Simulation summary

With r2SCAN shifted to the HSE06 gap, we obtain for benitoite-type KCaP3O9 a n⊥c (λ = 589 nm) of 1.52 and an index of refraction along c at a wavelength of 589 nm of 1.55.
Calculations on NdSI in R-3m with r2SCAN+rVV10 shifted to the HSE06 gap yield a n⊥c (λ = 589 nm) of 2.37 and an index of refraction along c at a wavelength of 589 nm of 2.31.
With r2SCAN shifted to the HSE06 gap, we obtain for CsRbAuF6 in Cm an index of refraction at 589 nm for light polarized 16° from the c-axis of 1.66, a refractive index nb at 589 nm of 1.69 and a refractive index at 589 nm for light polarized at 16° to a of 1.80.
With r2SCAN+rVV10 shifted to the HSE06 gap, we obtain for Cs2ZrSe3 in Cmcm a refractive index na at 589 nm of 2.27, a refractive index nb at 589 nm of 2.34 and an index of refraction along c at a wavelength of 589 nm of 3.08.
With r2SCAN shifted to the HSE06 gap, we obtain for K2CrF8 in C2/m a refractive index nb at 589 nm of 1.55.
Calculations on K2Tl3Br5 in C2/m with r2SCAN+rVV10 shifted to the HSE06 gap yield a refractive index nb at 589 nm of 1.96, a principal refractive index at 589 nm (axis nearly normal to the ab plane) of 2.07 and a refractive index at 589 nm for light polarized at 5° to a of 2.13.
Calculations on LaY3S6 in P21/m with r2SCAN shifted to the HSE06 gap yield a refractive index at 589 nm for light polarized at 3° to a of 2.61, a refractive index nb at 589 nm of 2.64 and a principal refractive index at 589 nm (axis nearly normal to the ab plane) of 2.64.
With r2SCAN+rVV10 shifted to the HSE06 gap, we obtain for C24H18N4 in P-1 a refractive index n at 25° from [010] (λ = 589 nm) of 1.72, an index of refraction at 589 nm for light polarized 28° from the c-axis of 1.97 and a refractive index at 589 nm for light polarized at 38° to a of 2.15.
Calculations on WMoSe4 in Cmm2 with r2SCAN+rVV10 shifted to the HSE06 gap yield a refractive index na at 589 nm of 4.68, a refractive index nb at 589 nm of 3.25 and an index of refraction along c at a wavelength of 589 nm of 4.65.
With r2SCAN+U shifted to the HSE06 gap, we obtain for Ni2GaSbO6 in R3 a n⊥c (λ = 589 nm) of 2.08 and an index of refraction along c at a wavelength of 589 nm of 2.06.
Calculations on Bi2AuF12 in P-1 with r2SCAN+rVV10 shifted to the HSE06 gap yield an index of refraction at 589 nm for light polarized 12° from the c-axis of 1.90, a refractive index at 589 nm for light polarized at 12° to a of 1.99 and a n(589 nm, E nearly ⊥ ac) of 2.19.
Calculations on CsTl2Cu2F7 in Immm with r2SCAN shifted to the HSE06 gap yield a refractive index na at 589 nm of 1.81, a refractive index nb at 589 nm of 1.69 and an index of refraction along c at a wavelength of 589 nm of 1.80.
With r2SCAN+rVV10 shifted to the HSE06 gap, we obtain for C16H16N2O2 in P-1 an index of refraction at 589 nm for light polarized 43° from the c-axis of 1.54, a refractive index at 589 nm for light polarized at 31° to a of 1.91 and a refractive index n at 33° from [010] (λ = 589 nm) of 2.20.
With r2SCAN+U shifted to the HSE06 gap, we obtain for Ca2FeAsO6 in P4mm a n⊥c (λ = 589 nm) of 1.98 and an index of refraction along c at a wavelength of 589 nm of 1.97.
Calculations on Sr2ZnAsP in Cmc21 with r2SCAN+rVV10 shifted to the HSE06 gap yield a refractive index na at 589 nm of 3.50, a refractive index nb at 589 nm of 3.40 and an index of refraction along c at a wavelength of 589 nm of 3.48.
Calculations on Ag5BiO4 in P21/c with r2SCAN shifted to the HSE06 gap yield a principal refractive index at 589 nm (axis nearly normal to the ab plane) of 2.84, a refractive index nb at 589 nm of 2.87 and a refractive index at 589 nm for light polarized at 7° to a of 2.90.
Calculations on Cs2HoYSe4 in P2/m with r2SCAN+rVV10 shifted to the HSE06 gap yield an index of refraction at 589 nm for light polarized perpendicular to the ab-plane of 2.36, a refractive index nb at 589 nm of 2.45 and a refractive index na at 589 nm of 2.45.
With r2SCAN+U shifted to the HSE06 gap, we obtain for Ca2MgCr2O8·2H2O in P-1 a refractive index at 589 nm for light polarized at 8° to a of 1.91, an index of refraction at 589 nm for light polarized 51° from the c-axis of 1.95 and a refractive index n at 36° from [010] (λ = 589 nm) of 2.03.
With r2SCAN shifted to the HSE06 gap, we obtain for Bi2O2S in I4/mmm a n⊥c (λ = 589 nm) of 3.53 and an index of refraction along c at a wavelength of 589 nm of 3.10.
Calculations on SrZnOS in Pnma with r2SCAN shifted to the HSE06 gap yield a refractive index na at 589 nm of 2.04, a refractive index nb at 589 nm of 2.19 and an index of refraction along c at a wavelength of 589 nm of 2.06.
With r2SCAN shifted to the HSE06 gap, we obtain for NaLa3SiS7 in P63 a n⊥c (λ = 589 nm) of 2.55 and an index of refraction along c at a wavelength of 589 nm of 2.56.
With r2SCAN shifted to the HSE06 gap, we obtain for Sr2NdCu2NbO8 in I4/mcm a n⊥c (λ = 589 nm) of 2.49 and an index of refraction along c at a wavelength of 589 nm of 2.14.
Calculations on defect chalcopyrite ZnIn2Te4 with r2SCAN+rVV10 shifted to the HSE06 gap yield a n⊥c (λ = 589 nm) of 3.51 and an index of refraction along c at a wavelength of 589 nm of 3.44.
Calculations on BaCuAsS4 in I-4 with r2SCAN+rVV10 shifted to the HSE06 gap yield a n⊥c (λ = 589 nm) of 2.98 and an index of refraction along c at a wavelength of 589 nm of 2.89.
With r2SCAN+rVV10 shifted to the HSE06 gap, we obtain for HgNp(SO4)2 in P-3m1 a n⊥c (λ = 589 nm) of 1.80 and an index of refraction along c at a wavelength of 589 nm of 2.70.
With r2SCAN shifted to the HSE06 gap, we obtain for Li2AcPO in Cmcm a refractive index na at 589 nm of 2.75, a refractive index nb at 589 nm of 2.99 and an index of refraction along c at a wavelength of 589 nm of 2.69.
With r2SCAN+rVV10 shifted to the HSE06 gap, we obtain for Mg2CdBr6·12H2O in R-3 a n⊥c (λ = 589 nm) of 1.68 and an index of refraction along c at a wavelength of 589 nm of 1.66.
Calculations on In5As3Se3 in Pmm2 with r2SCAN+rVV10 shifted to the HSE06 gap yield a refractive index na at 589 nm of 3.17, a refractive index nb at 589 nm of 3.28 and an index of refraction along c at a wavelength of 589 nm of 3.30.
With r2SCAN+U shifted to the HSE06 gap, we obtain for SrNi(PO4)2 in C2/m a refractive index at 589 nm for light polarized at 36° to a of 2.18, an index of refraction at 589 nm for light polarized 31° from the c-axis of 2.48 and a refractive index nb at 589 nm of 2.55.
With r2SCAN shifted to the HSE06 gap, we obtain for Li2Pb3NpS6 in C2/m a refractive index at 589 nm for light polarized at 4° to a of 2.95, a refractive index n at 9° from [010] (λ = 589 nm) of 3.00 and a principal refractive index at 589 nm (axis nearly normal to the ab plane) of 3.17.
Calculations on beta-Li3BN2 with r2SCAN shifted to the HSE06 gap yield an index of refraction at 589 nm for light polarized 9° from the c-axis of 1.81, a refractive index nb at 589 nm of 1.97 and a RI at 589 nm (almost normal to the bc plane) of 2.02.
With r2SCAN+rVV10 shifted to the HSE06 gap, we obtain for C19H11BrN2O3 in P-1 an index of refraction at 589 nm for light polarized 20° from the c-axis of 1.65, a refractive index n at 48° from [010] (λ = 589 nm) of 1.85 and a refractive index at 589 nm for light polarized at 38° to a of 2.14.